DFT results

At the r2SCAN+U level, triclinic Ba₆Co₅O₁₅ [P1] shows a mean-field ordering temperature of 88 K and a paramagnetic Curie temperature θp of -53 K.
At the r2SCAN+U level, monoclinic CuTa₂O₆ (copper(II) tantalate) [C2/m] shows a mean-field ordering temperature of 21 K, a paramagnetic Curie temperature θp of -17 K, an energy span of the magnon dispersion of 13 meV, a fastest spin-wave speed of 8.9 km/s and a spin-wave velocity along the slowest direction of 0.46 km/s.
At the r2SCAN+U level, triclinic RaMnP₂O₇ [P1̄] shows a mean-field ordering temperature of 11 K, a paramagnetic Curie temperature θp of -9.9 K, an energy span of the magnon dispersion of 1.2 meV, a fastest spin-wave speed of 0.85 km/s and a spin-wave velocity along the slowest direction of 0.06 km/s.
According to r2SCAN+U, orthorhombic TlAlVF₆ [Imma] has a mean-field ordering temperature of 19 K, a paramagnetic Curie temperature θp of -19 K, an energy span of the magnon dispersion of 3.3 meV and a fastest spin-wave speed of 1.8 km/s.
At the DFT-r2SCAN level, monoclinic Sr₂AgFe₂N₃ [C2/c] shows a mean-field ordering temperature of 1630 K, a paramagnetic Curie temperature θp of -1660 K, an energy span of the magnon dispersion of 289 meV and a fastest spin-wave speed of 110 km/s.
According to DFT-r2SCAN, V3CoNi4 [I4/mmm] has a mean-field ordering temperature of 340 K.
At the r2SCAN+U level, monoclinic Ca₂ZrVO₆ [C2/m] shows a mean-field ordering temperature of 27 K and a paramagnetic Curie temperature θp of -25 K.
At the DFT-r2SCAN level, tetragonal Mg₁₄CoFeO₁₆ [P4/mmm] shows a mean-field ordering temperature of 212 K, a paramagnetic Curie temperature θp of -191 K, an energy span of the magnon dispersion of 32 meV and a fastest spin-wave speed of 19 km/s.
At the r2SCAN+rVV10 level, triclinic C₁₄H₂₂Cu₃O₁₆S₂ [P1̄] shows a mean-field ordering temperature of 83 K, a paramagnetic Curie temperature θp of -26 K, an energy span of the magnon dispersion of 58 meV and a fastest spin-wave speed of 11 km/s.